DFT results

PdAgCuS4 (Imma, orthorhombic), 6 GPa
functional: PBEsol+DMFT
largest lasting moment of a d shell in the paramagnet: 0.042 μB
largest instantaneous moment of a d shell: 1.004 μB
mass enhancement of the quasiparticles: 1.024

tricobalt phosphide (I-4, tetragonal), cell parameters taken from Mn3P
functional: PBEsol+DMFT
largest lasting moment of a d shell in the paramagnet: 0.664 μB
largest instantaneous moment of a d shell: 1.548 μB
mass enhancement of the quasiparticles: 1.866

Heusler TaCo2Ga
functional: PBEsol+DMFT
largest lasting moment of a d shell in the paramagnet: 0.496 μB
largest instantaneous moment of a d shell: 1.461 μB
mass enhancement of the quasiparticles: 1.881

Co5In3 (Im-3m, cubic)
functional: PBEsol+DMFT
largest lasting moment of a d shell in the paramagnet: 1.834 μB
largest instantaneous moment of a d shell: 1.969 μB

CrBO4 (I-4, tetragonal), neutral Cr vacancy, supercell size: 30 atoms
functional: PBEsol+DMFT
largest lasting moment of a d shell in the paramagnet: 0.713 μB
largest instantaneous moment of a d shell: 1.767 μB

manganese aluminum (Pm-3m, cubic), uniaxial strain ∥ [111]: +0.75%
functional: PBEsol+DMFT
largest lasting moment of a d shell in the paramagnet: 1.985 μB
largest instantaneous moment of a d shell: 2.581 μB
mass enhancement of the quasiparticles: 4.347

VRuCoNi (Pmmm, orthorhombic), cell parameters taken from VRuCoPt
functional: PBEsol+DMFT
largest lasting moment of a d shell in the paramagnet: 0.674 μB
largest instantaneous moment of a d shell: 1.890 μB
mass enhancement of the quasiparticles: 1.839

Hf2Zr3NbN6 (P4mm, tetragonal), C substitutional on N (next to 1 Hf and 5 Zr), with 16.7% carbon
functional: PBEsol+DMFT
largest lasting moment of a d shell in the paramagnet: 0.147 μB
largest instantaneous moment of a d shell: 1.615 μB

YFeIn (C2/m, monoclinic), 2 GPa
functional: PBEsol+DMFT
largest lasting moment of a d shell in the paramagnet: 0.644 μB
largest instantaneous moment of a d shell: 1.865 μB
mass enhancement of the quasiparticles: 1.767

VPt2S3Se3 (P3m1, trigonal)
functional: PBEsol+DMFT
largest lasting moment of a d shell in the paramagnet: 1.215 μB
largest instantaneous moment of a d shell: 2.105 μB
mass enhancement of the quasiparticles: 2.012

VMo2NbSe8 (P-6m2, hexagonal), As substitutional on Se (site 4 of 4), substitution level 1/24
functional: PBEsol+DMFT
largest lasting moment of a d shell in the paramagnet: 0.653 μB
largest instantaneous moment of a d shell: 1.910 μB

Co2BiO6(11-20) (P-31m, trigonal), film thickness 4.9 Å
functional: PBEsol+DMFT
largest lasting moment of a d shell in the paramagnet: 0.933 μB
largest instantaneous moment of a d shell: 1.734 μB
mass enhancement of the quasiparticles: 2.547

NbPt4Se8Te2 (P3m1, trigonal), 1 GPa
functional: PBEsol+DMFT
largest lasting moment of a d shell in the paramagnet: 0.301 μB
largest instantaneous moment of a d shell: 1.769 μB
mass enhancement of the quasiparticles: 1.115

IrCoNi2Si2 (P4mm, tetragonal), cell parameters taken from IrPdNi2Si2
functional: PBEsol+DMFT
largest lasting moment of a d shell in the paramagnet: 0.706 μB
largest instantaneous moment of a d shell: 1.490 μB
mass enhancement of the quasiparticles: 1.764

Cs2InCrCl6 (Fm-3m), on the lattice of Cs2InCrBr6
functional: PBEsol+DMFT
largest lasting moment of a d shell in the paramagnet: 3.108 μB
largest instantaneous moment of a d shell: 3.263 μB

Sr2Cu3O5 (Immm), -1.5% biaxial strain in the (001) plane
functional: PBEsol+DMFT
largest lasting moment of a d shell in the paramagnet: 0.768 μB
largest instantaneous moment of a d shell: 0.949 μB

FeCo4Pd6Cu (Pmm2)
functional: PBEsol+DMFT
largest lasting moment of a d shell in the paramagnet: 2.889 μB
largest instantaneous moment of a d shell: 3.012 μB

BaMn2Al2 (I4/mmm, tetragonal)
functional: PBEsol+DMFT
largest lasting moment of a d shell in the paramagnet: 3.366 μB
largest instantaneous moment of a d shell: 3.541 μB

RuCo5Cu2 (Immm, orthorhombic), shear strain of +4.5% between the [001] and [100] directions
functional: PBEsol+DMFT
largest lasting moment of a d shell in the paramagnet: 1.036 μB
largest instantaneous moment of a d shell: 1.689 μB
mass enhancement of the quasiparticles: 2.553

ZrV2WN2 (P21/m, monoclinic)
functional: PBEsol+DMFT
largest lasting moment of a d shell in the paramagnet: 0.203 μB
largest instantaneous moment of a d shell: 1.848 μB
mass enhancement of the quasiparticles: 1.200

RuO2 (P42/mnm)
functional: PBEsol+DMFT
largest lasting moment of a d shell in the paramagnet: 0.696 μB
largest instantaneous moment of a d shell: 1.675 μB

V3MoS5Se3 (P3m1, trigonal)
functional: PBEsol+DMFT
largest lasting moment of a d shell in the paramagnet: 0.518 μB
largest instantaneous moment of a d shell: 1.837 μB
mass enhancement of the quasiparticles: 1.506

Hf3Rh2In3 (P-62m, hexagonal)
functional: PBEsol+DMFT
largest lasting moment of a d shell in the paramagnet: 0.047 μB
largest instantaneous moment of a d shell: 1.227 μB
mass enhancement of the quasiparticles: 1.025

V8Al4CN3 (P-3m1, trigonal)
functional: PBEsol+DMFT
largest lasting moment of a d shell in the paramagnet: 0.242 μB
largest instantaneous moment of a d shell: 1.840 μB

CuNiP (F-43m, cubic)
functional: PBEsol+DMFT
largest lasting moment of a d shell in the paramagnet: 0.074 μB
largest instantaneous moment of a d shell: 0.995 μB
mass enhancement of the quasiparticles: 1.238

Fe5Ir (Cmmm, orthorhombic), 7.5 GPa
functional: PBEsol+DMFT
largest lasting moment of a d shell in the paramagnet: 1.946 μB
largest instantaneous moment of a d shell: 2.422 μB

NiAs-type titanium monosulfide, 3 GPa
functional: PBEsol+DMFT
largest lasting moment of a d shell in the paramagnet: 0.190 μB
largest instantaneous moment of a d shell: 1.617 μB
mass enhancement of the quasiparticles: 1.263

Li6TaNbO8 (Pm)
functional: PBEsol+DMFT
largest lasting moment of a d shell in the paramagnet: 0.000 μB
largest instantaneous moment of a d shell: 1.402 μB

NiTl2OsO6 (Fm-3m, cubic), Ga substitutional on Ni, substitution level 1/4
functional: PBEsol+DMFT
remark: not the ground state
largest lasting moment of a d shell in the paramagnet: 1.864 μB
largest instantaneous moment of a d shell: 1.912 μB

Ti4MoCo3 (P4/mmm)
functional: PBEsol+DMFT
largest lasting moment of a d shell in the paramagnet: 0.322 μB
largest instantaneous moment of a d shell: 1.734 μB
mass enhancement of the quasiparticles: 1.359

Co2Ni2Cu3 (Imm2, orthorhombic), -1.5% [001] uniaxial strain, lateral dimensions fixed
functional: PBEsol+DMFT
largest lasting moment of a d shell in the paramagnet: 1.278 μB
largest instantaneous moment of a d shell: 1.709 μB
mass enhancement of the quasiparticles: 3.258

B2 cobalt aluminide (Pm-3m, cubic)
functional: PBEsol+DMFT
largest lasting moment of a d shell in the paramagnet: 0.144 μB
largest instantaneous moment of a d shell: 1.314 μB
mass enhancement of the quasiparticles: 1.381